Calculated properties

Task: estimate the r2SCAN result for YP2 in P21/c.
Answer: reflectance at a wavelength of 450 nm 42 %, reflectance at a wavelength of 550 nm 41 %, reflectance at a wavelength of 633 nm 43 % and reflectance at a wavelength of 650 nm 43 %

Task: estimate the r2SCAN result for Y4PSe3 in I4/mmm.
Answer: reflectance at a wavelength of 450 nm 12 %, reflectance at a wavelength of 550 nm 15 %, reflectance at a wavelength of 633 nm 60 % and reflectance at a wavelength of 650 nm 65 %

Q: What does r2SCAN give for Ta2Mo3 in P4/mmm?
A: The reflectance at a wavelength of 450 nm is 52 %, the reflectance at a wavelength of 550 nm is 54 %, the reflectance at a wavelength of 633 nm is 57 % and the reflectance at a wavelength of 650 nm is 58 %.

Task: estimate the r2SCAN+rVV10 result for La5ZnSe4 in I4/mmm.
Answer: reflectance at a wavelength of 450 nm 22 %, reflectance at a wavelength of 550 nm 33 %, reflectance at a wavelength of 633 nm 46 % and reflectance at a wavelength of 650 nm 47 %

Task: estimate the r2SCAN result for Pd3Pt in Cmmm.
Answer: reflectance at a wavelength of 450 nm 69 %, reflectance at a wavelength of 550 nm 72 %, reflectance at a wavelength of 633 nm 75 % and reflectance at a wavelength of 650 nm 76 %

Q: What does r2SCAN give for Mg5Bi in R32?
A: The reflectance at a wavelength of 450 nm is 82 %, the reflectance at a wavelength of 550 nm is 83 %, the reflectance at a wavelength of 633 nm is 83 % and the reflectance at a wavelength of 650 nm is 83 %.

Q: What does r2SCAN give for Sc2CuAg3 in P4mm?
A: The reflectance at a wavelength of 450 nm is 42 %, the reflectance at a wavelength of 550 nm is 55 %, the reflectance at a wavelength of 633 nm is 47 % and the reflectance at a wavelength of 650 nm is 47 %.

Q: What does r2SCAN give for Sr3Ag7In2 in R-3m?
A: The reflectance at a wavelength of 450 nm is 70 %, the reflectance at a wavelength of 550 nm is 74 %, the reflectance at a wavelength of 633 nm is 77 % and the reflectance at a wavelength of 650 nm is 77 %.